Simulation summary

cubic ZrRhSb (zirconium rhodium antimonide) (F$\bar{4}$3m) by HSE06+D3 => E$_{form}$ -1.32 eV per atom
Mo2AsP (P-6m2), on the lattice of Ta2AsP by PBEsol => computed energy gap 0.00 eV
orthorhombic Ta-W compound TaW (Cmmm) by PET-OMat-S (machine-learned potential) => G$_{VRH}$ 71.02 GPa, VRH-averaged elastic modulus E 193.7 GPa, Poisson's ratio (Voigt–Reuss–Hill average) 0.363, speed of sound (longitudinal, polycrystalline) 4.320 km s⁻¹, shear sound speed (polycrystalline) 2.001 km s⁻¹, Debye characteristic temperature from elastic data 260.6 K
orthorhombic K$_{2}$BeF$_{4}$ (potassium beryllium fluoride) (Pnma) by r²SCAN+rVV10 => ρ 2.78 g/cc, energy above the convex hull of competing phases -35 meV/atom, cohesive energy E$_{c}$ 4.69 eV per atom
hcp Hf by PBE => N(E) within ~0.2 eV of E$_{F}$ 0.781 states/eV per atom, average band velocity magnitude at E$_{F}$ 3.602 10⁵ m/s, direction-averaged Drude plasma frequency 4.250 eV, in-plane Drude plasma frequency 4.163 eV, free-carrier plasma energy in the c direction 4.418 eV, ρ × λ (directional average) 13.58 10⁻¹⁶ Ω m²
cubic CaCr$_{2}$S$_{4}$ (calcium chromium sulfide) (Fd$\bar{3}$m) by r²SCAN => average volume per atom 20.9 Å³ per atom
rock-salt LaSe (Fm-3m) by LDA => E$_{form}$ -2.05 eV per atom; vs expt.: formation enthalpy -405 kJ/mol (cubic, 298 K)
Y2MnC4 (Ibam) by PBE => largest atomic spin magnetic moment 0.950 μB
W2MoReS8 (Pmm2) by PBE+D3(BJ) => E$_{form}$ -0.82 eV per atom
RbIBrCl (Pnma) by r²SCAN+rVV10 => E$_{form}$ -1.22 eV per atom
hcp Y (P6$_{3}$/mmc), +1.5% biaxial strain in the (0001) plane by PET-OMat-S (machine-learned potential) => lowest zone-centre optic mode frequency (negative when imaginary) 82.16 1/cm
MAX-phase AlCr$_{2}$C by PBEsol => ρ 5.51 g/cc, density of states at the Fermi energy 0.73 per eV per atom; vs expt.: density 5.23 g/cm³ (theoretical (full) density)
hexagonal ordered Hf$_{0.5}$Ti$_{0.5}$N (P$\bar{6}$m2) by PET-OMAD-S (machine-learned potential) => lowest zone-centre optic mode frequency (negative when imaginary) 184.2 1/cm
tetragonal Ag-Pt compound AgPt (P4/mmm) by LDA (remark: doubtful: the cell and its end members may not have kept one structure) => ΔH$_{mix}$ from the Fm$\bar{3}$m end members Pt and Ag 62.62 meV/atom
cubic Rh-Fe-Ga compound Rh$_{2}$FeGa (Fm$\bar{3}$m) by r²SCAN => ρ 10.25 g/cc, energy above the convex hull of competing phases -26 meV/atom, cohesive energy E$_{c}$ 5.14 eV per atom, density of states at the Fermi energy 0.98 per eV per atom
CaTiN2 (Pmmn) by r²SCAN => ρ 3.61 g/cc, cohesive energy E$_{c}$ 5.73 eV per atom
NaMgCl3 (R-3) by PBEsol, of the electrons alone => refractive index (RI) 1.658, birefringence 0.017; vs expt.: NaMgCl3 (phase not stated): refractive index 1.586 (at 589 nm, least principal value)
cubic NbFeSb (niobium iron antimonide) (F$\bar{4}$3m) by PBEsol => unit cell dimension a 5.888 angstrom, ρ 8.804 g/cc, average distance from each atom to its closest neighbor 2.549 angstrom, shortest Sb nearest-neighbour distance 2.549 angstrom, d$_{max}$ from Sb to its first coordination shell 2.549 angstrom; vs expt.: a = 5.95 Å (half-Heusler)
B4 ZnO, +1.5% biaxial strain in the (0001) plane by PBEsol => lowest zone-centre optic mode frequency (negative when imaginary) 91.48 1/cm, lattice thermal conductivity (κ$_{xx}$ + κ$_{yy}$ + κ$_{zz}$)/3 at 300 K 45.56 W/m·K, κ$_{lat}$ ⊥ c at 300 K 44.66 W/m·K, lattice contribution to the c-axis thermal conductivity at 300 K 47.34 W/m·K, isotropic average of the lattice thermal conductivity tensor at 300 K in the absence of isotopic disorder 49.91 W/m·K; vs expt.: unstrained ZnO (P63mc): thermal conductivity 0.6 W/(cm K), thermal conductivity 54 W/(m K) (single crystal, along c, 300 K); unstrained ZnO (wurtzite, P63mc): thermal conductivity 60 W/(m K) (in the basal plane)
AlSb (F-43m) by HSE06@PBE => computed smallest valence-to-conduction band gap at the same k-point 2.253 eV; vs expt.: smallest direct gap 2.27 eV (300 K)
tetragonal Sc-Al compound Sc$_{2}$Al (I4/mcm) by r²SCAN => max. atomic moment 0.31 μB, spontaneous magnetization 0.21 T, magnitude of the spin polarisation P at the Fermi energy 23 %, magnetic energy difference ΔE = E$_{other}$ − E$_{FM}$ (lowest-energy other order) 14 meV per magnetic atom
monoclinic Mn$_{4}$Si (manganese silicide) (C2/m) by r²SCAN => E$_{form}$ -0.12 eV per atom
A15 Mo$_{3}$Ge by PET-OMAD-S (machine-learned potential) => average volume per atom 14.8 Å³ per atom
Ti4MnSi3 (I4/mcm) by r²SCAN => ρ 4.73 g/cc, energy above the convex hull of competing phases 12 meV/atom, cohesive energy E$_{c}$ 5.24 eV per atom, density of states at the Fermi energy 0.62 per eV per atom